Computed values

Q: What does r2SCAN give for tetragonal La2Ru4GeSb3 (space group P-4m2)?
A: The volume of the unit cell (Z = 1) is 209.6 Å³.

Q: What does HSE06 give for tetragonal Zn3BeO4 (zinc beryllium oxide) (space group I-42m)?
A: The cell volume is 166.1 Å³, the number of atoms in the cell is 16 and the volume per atom is 10.38 Å³.

Task: estimate the PBEsol result for triclinic K4H4Te3S (space group P1).
Answer: conventional cell volume 314.7 Å³, number of atoms in the cell 12 and volume per atom 26.22 Å³

Task: estimate the MACE-MPA-0 (machine-learned potential) result for Ru3P2 (space group P-3m1).
Answer: unit cell volume 69.64 Å³, number of atoms in the cell 5 and volume per atom 13.93 Å³

Task: estimate the r2SCAN result for orthorhombic Y-Ni-Rh compound YNiRh (space group Imma).
Answer: unit-cell volume 195.6 Å³ and number of formula units Z 4

Q: What does r2SCAN give for hexagonal V3C2As2 (space group P63/mmc)?
A: The cell volume (14 atoms) is 170.0 Å³.

Q: What does r2SCAN+rVV10 give for monoclinic Li2HgSiSe4 (space group P21)?
A: The volume of the conventional unit cell (Z = 2) is 383.5 Å³.

Task: estimate the r2SCAN result for tetragonal Co2AuCuN (cobalt gold copper nitride) (space group P4/mmm).
Answer: unit cell volume (5 atoms) 57.33 Å³

Q: What does r2SCAN give for tetragonal Sc-Co-Ga compound ScCo7Ga16 (space group I4/mmm)?
A: The conventional cell volume is 750.2 Å³ and the number of formula units Z is 2.

Q: What does r2SCAN give for tetragonal LiAlGeSiN4 (space group I-4)?
A: The unit cell volume is 162.1 Å³, the number of formula units Z is 2 and the volume per atom is 10.13 Å³.

Task: estimate the vdW-DF-cx result for TiTa2C2 (space group Immm).
Answer: unit-cell volume 125.7 Å³, number of atoms in the cell 10 and volume per atom 12.57 Å³

Task: estimate the r2SCAN result for rhombohedral GaAl2B2As5 (space group R3m).
Answer: volume of the unit cell (hexagonal axes, 30 atoms) 576.0 Å³ and volume per atom 19.20 Å³

Q: What does r2SCAN give for trigonal Co-Pd-Zn compound Co2Pd3Zn4 (space group P-3m1)?
A: The unit cell volume (Z = 1) is 119.9 Å³ and the volume per atom is 13.32 Å³.

Task: estimate the r2SCAN result for cubic Mg-Pt-Au-In compound MgPtAuIn (space group F-43m).
Answer: cell volume V (Z = 4) 280.6 Å³

Task: estimate the r2SCAN result for triclinic KZn(SO4)Cl (space group P-1).
Answer: cell volume V 321.1 Å³ and number of formula units Z 2

Task: estimate the r2SCAN+rVV10 result for monoclinic BaSr2Y2Cu2PtO10 (space group Cm).
Answer: cell volume V 489.6 Å³, number of formula units Z 2 and volume per atom 13.60 Å³

Task: estimate the r2SCAN result for orthorhombic Pt-In compound Pt3In (space group Cmmm).
Answer: unit-cell volume 130.6 Å³ and number of atoms in the cell 8

Q: What does SevenNet-l3i5 (machine-learned potential) give for Ga-I?
A: The unit cell volume is 162.9 Å³, the number of atoms in the cell is 8 and the volume per atom is 20.36 Å³.

Q: What does r2SCAN+rVV10 give for KNaSO4 (space group P3m1)?
A: The conventional cell volume is 188.4 Å³ and the number of formula units Z is 2.

Q: What does PBEsol give for tetragonal GaAl3Sb4 (gallium aluminum antimonide) (space group P-4m2)?
A: The volume of the unit cell is 232.2 Å³, the number of formula units Z is 1 and the volume per atom is 29.02 Å³.

Q: What does PBE give for wurtzite BP?
A: The cell volume V is 46.93 Å³, the number of formula units Z is 2 and the volume per atom is 11.73 Å³.

Q: What does rev-vdW-DF2 give for trigonal As2Te3 (space group P-3m1)?
A: The unit cell volume (5 atoms) is 144.0 Å³.

Task: estimate the r2SCAN+D4 result for hexagonal TiSbI3Cl4 (space group P63mc).
Answer: unit cell volume (Z = 2) 696.8 Å³

Q: What does PBE give for chalcopyrite ZnSnAs2 (space group I-42d)?
A: The unit cell volume is 419.7 Å³ and the number of formula units Z is 4.